1. delafossite AgAlO$_{2}$ (R$\bar{3}$m, #166): DFT-PBEsol lowest optical phonon at the zone centre (negative if imaginary) 100.2 cm⁻¹, mean linear thermal expansion coefficient at 300 K 7.224 10⁻⁶/K, thermal expansion coefficient across the c axis at 300 K 9.061 10⁻⁶/K, mean Grüneisen parameter at 300 K 1.306, heat capacity at constant pressure at 300 K 74.24 J/(mol K), entropy at 298.15 K 70.92 J/(mol K)
2. C$_{6}$H$_{4}$N$_{10}$S$_{2}$Zn (C2/c, #15): r2SCAN+rVV10 isochoric heat capacity (50 K) 76 J/(mol K), isochoric heat capacity (100 K) 145 J/(mol K), isochoric heat capacity (200 K) 223 J/(mol K), isochoric heat capacity (298 K) 285 J/(mol K), isochoric heat capacity (600 K) 414 J/(mol K), isochoric heat capacity (1000 K) 488 J/(mol K)
3. YScAu$_{4}$Ga$_{2}$ (R$\bar{3}$m, #166): DFT (r2SCAN) energy above hull 84 meV/atom, cohesive energy 4.10 eV/atom, states at Fermi level 0.42 per eV per atom, unenhanced Sommerfeld coefficient 8.00 mJ/(mol K²), density 11.72 g/cm³, formation energy with spin-orbit coupling -0.673 eV/atom
4. Sc$_{3}$PdO (I4/mcm, #140): DFT (r2SCAN) energy above hull 0.0 meV/atom, cohesive energy 5.52 eV/atom, states at Fermi level 0.84 per eV per atom, unenhanced Sommerfeld coefficient 9.85 mJ/(mol K²), density 5.22 g/cm³
5. löllingite (FeAs$_{2}$): DFT (r2SCAN) lowest optical phonon at the zone centre (negative if imaginary) 134.0 cm⁻¹, mean linear thermal expansion coefficient at 300 K 7.658 10⁻⁶/K, mean Grüneisen parameter at 300 K 1.387, heat capacity at constant pressure at 300 K 67.92 J/(mol K), entropy at 298.15 K 75.48 J/(mol K); vs observed: heat capacity 74.4 J/(mol K) (löllingite, natural mineral), standard entropy 80.06 J/(mol K) (loellingite, 298 K)
6. Y$_{3}$Mg$_{3}$Ir$_{2}$Cu (P$\bar{6}$2m, #189): DFT (r2SCAN) energy above hull 0.0 meV/atom, cohesive energy 4.50 eV/atom, states at Fermi level 0.62 per eV per atom, unenhanced Sommerfeld coefficient 13.14 mJ/(mol K²), density 7.05 g/cm³, formation energy with spin-orbit coupling -0.535 eV/atom
7. Zr$_{4}$TiFe$_{5}$ (P4/mmm, #123): DFT (r2SCAN) energy above hull 121 meV/atom, cohesive energy 5.12 eV/atom, states at Fermi level 0.87 per eV per atom, unenhanced Sommerfeld coefficient 20.5 mJ/(mol K²), density 7.13 g/cm³
8. Sc3MgRu4 (R-3m): DFT (r2SCAN) energy above hull 88 meV/atom, cohesive energy 5.24 eV/atom, states at Fermi level 0.86 per eV per atom, unenhanced Sommerfeld coefficient 16.16 mJ/(mol K²), density 7.33 g/cm³
9. CoRuAs$_{2}$ (P2$_{1}$/m, #11), on the lattice of CoRuP2: PBEsol+DMFT electronic heat capacity coefficient γ 2.952 mJ/(mol K²)
10. NbAl (Cm, #8): PBEsol+DMFT electronic heat capacity coefficient γ 2.828 mJ/(mol K²)
11. LaIr$_{2}$Si$_{4}$ (Pnma, #62): DFT (r2SCAN) energy above hull 105 meV/atom, cohesive energy 6.03 eV/atom, states at Fermi level 0.20 per eV per atom, unenhanced Sommerfeld coefficient 3.36 mJ/(mol K²), density 9.11 g/cm³, formation energy with spin-orbit coupling -0.762 eV/atom
12. Gd$_{3}$BiO$_{7}$ (Cmcm, #63): DFT (r2SCAN) isochoric heat capacity (50 K) 48 J/(mol K), isochoric heat capacity (100 K) 109 J/(mol K), isochoric heat capacity (200 K) 188 J/(mol K), isochoric heat capacity (298 K) 224 J/(mol K), isochoric heat capacity (600 K) 260 J/(mol K), isochoric heat capacity (1000 K) 268 J/(mol K)
13. CaAg$_{3}$In$_{2}$ (C2/m, #12): r2SCAN, harmonic ratio of the lowest phonon gap's upper edge to its lower (1 if there is no gap) by r2SCAN 1, zero-point energy by r2SCAN 18.8 meV per atom, vibrational entropy at 298 K by r2SCAN 278.4 J/(mol K)
14. Sc$_{3}$N (R$\bar{3}$m, #166): a learned potential, harmonic, on a structure that the potential relaxed and DFT didn't ratio of the lowest phonon gap's upper edge to its lower (1 if there is no gap) by a learned potential 1.04, zero-point energy by a learned potential 51.7 meV per atom, vibrational entropy at 298 K by a learned potential 90.8 J/(mol K)
15. LaYInAl (F$\bar{4}$3m, #216): DFT (r2SCAN) energy above hull 86 meV/atom, cohesive energy 4.01 eV/atom, states at Fermi level 0.40 per eV per atom, unenhanced Sommerfeld coefficient 3.80 mJ/(mol K²), density 5.64 g/cm³
16. BaCoRhO$_{6}$ (P1, #1): r2SCAN+U vibrational entropy (50 K) 18.0 J/(mol K), vibrational entropy (100 K) 52.2 J/(mol K), vibrational entropy (200 K) 121.5 J/(mol K), vibrational entropy (298 K) 181.8 J/(mol K), vibrational entropy (600 K) 315.0 J/(mol K), vibrational entropy (1000 K) 424.8 J/(mol K)
17. Sc$_{3}$Zr (P2$_{1}$/m, #11): DFT (r2SCAN) energy above hull 9 meV/atom, cohesive energy 4.44 eV/atom, states at Fermi level 0.81 per eV per atom, unenhanced Sommerfeld coefficient 7.60 mJ/(mol K²), density 3.83 g/cm³
18. Ba2Mn2O5 (Imma): r2SCAN+U isochoric heat capacity (50 K) 41.4 J/(mol K), isochoric heat capacity (100 K) 101.7 J/(mol K), isochoric heat capacity (200 K) 168.3 J/(mol K), isochoric heat capacity (298 K) 194.4 J/(mol K), isochoric heat capacity (600 K) 216.0 J/(mol K), isochoric heat capacity (1000 K) 221.4 J/(mol K)
19. Ba$_{2}$SnSbSe$_{5}$ (Cmc2$_{1}$, #36): r2SCAN+rVV10 energy above hull 35 meV/atom, cohesive energy 3.98 eV/atom, states at Fermi level 0.17 per eV per atom, unenhanced Sommerfeld coefficient 3.69 mJ/(mol K²), density 5.52 g/cm³, formation energy with spin-orbit coupling -1.284 eV/atom
20. UTc$_{2}$Cu (P4/mmm, #123): DFT (r2SCAN) energy above hull 9 meV/atom, cohesive energy 5.56 eV/atom, states at Fermi level 0.79 per eV per atom, unenhanced Sommerfeld coefficient 7.44 mJ/(mol K²), density 13.41 g/cm³, formation energy with spin-orbit coupling -0.130 eV/atom
21. Ca2PdPt4Sb3 (P-4m2): DFT (r2SCAN) energy above hull 93 meV/atom, cohesive energy 4.60 eV/atom, states at Fermi level 0.47 per eV per atom, unenhanced Sommerfeld coefficient 11.1 mJ/(mol K²), density 10.33 g/cm³, formation energy with spin-orbit coupling -0.709 eV/atom
22. CaMg$_{2}$Sb$_{2}$ (P$\bar{3}$m1, #164), at 8 GPa: PET-OMAD-S (machine-learned potential) entropy at 298.15 K 159.25 J/(mol K)
23. beta-Bi$_{2}$Pd: DFT-PBEsol lowest optical phonon at the zone centre (negative if imaginary) 42.20 cm⁻¹, mean linear thermal expansion coefficient at 300 K 17.89 10⁻⁶/K, thermal expansion coefficient across the c axis at 300 K 17.28 10⁻⁶/K, thermal expansion coefficient along the c axis at 300 K 19.09 10⁻⁶/K, mean Grüneisen parameter at 300 K 2.044, heat capacity at constant pressure at 300 K 77.31 J/(mol K)
24. IrGaSn (I4/mmm): DFT (r2SCAN) energy above hull 58 meV/atom, cohesive energy 4.75 eV/atom, states at Fermi level 0.34 per eV per atom, unenhanced Sommerfeld coefficient 2.40 mJ/(mol K²), density 10.86 g/cm³, formation energy with spin-orbit coupling -0.326 eV/atom
25. Sc2RuAl (Fm-3m): PET-OMAD-S (machine-learned potential) lowest optical phonon at the zone centre (negative if imaginary) 132.8 cm⁻¹, mean linear thermal expansion coefficient at 300 K 10.43 10⁻⁶/K, mean Grüneisen parameter at 300 K 1.601, heat capacity at constant pressure at 300 K 92.92 J/(mol K), entropy at 298.15 K 119.44 J/(mol K)
26. La$_{3}$Pd$_{12}$Ga (P4/mmm, #123): DFT (r2SCAN) energy above hull 34 meV/atom, cohesive energy 4.71 eV/atom, states at Fermi level 0.35 per eV per atom, unenhanced Sommerfeld coefficient 13.0 mJ/(mol K²), density 10.39 g/cm³
27. CaLa$_{12}$Ni$_{6}$ (Im$\bar{3}$, #204): DFT (r2SCAN) energy above hull 22 meV/atom, cohesive energy 4.24 eV/atom, states at Fermi level 1.33 per eV per atom, unenhanced Sommerfeld coefficient 59.7 mJ/(mol K²), density 6.07 g/cm³
28. ThAu2 (P6/mmm): DFT (r2SCAN) energy above hull 0.0 meV/atom, cohesive energy 5.04 eV/atom, states at Fermi level 0.53 per eV per atom, unenhanced Sommerfeld coefficient 3.72 mJ/(mol K²), density 15.23 g/cm³, formation energy with spin-orbit coupling -0.808 eV/atom
29. CuNb2Se6 (C2/m): PBEsol+DMFT electronic heat capacity coefficient γ 10.152 mJ/(mol K²)
30. W$_{3}$Pd (Pm$\bar{3}$n, #223): PBEsol+DMFT electronic heat capacity coefficient γ 9.148 mJ/(mol K²)
31. La2Mg4PdPt (Amm2): DFT (r2SCAN) energy above hull 1 meV/atom, cohesive energy 3.71 eV/atom, states at Fermi level 0.52 per eV per atom, unenhanced Sommerfeld coefficient 9.84 mJ/(mol K²), density 5.95 g/cm³, formation energy with spin-orbit coupling -0.638 eV/atom
32. KSrB$_{12}$ (Fm$\bar{3}$m, #225): DFT (r2SCAN) energy above hull 0.0 meV/atom, cohesive energy 5.81 eV/atom, states at Fermi level 0.11 per eV per atom, unenhanced Sommerfeld coefficient 3.6 mJ/(mol K²), density 2.88 g/cm³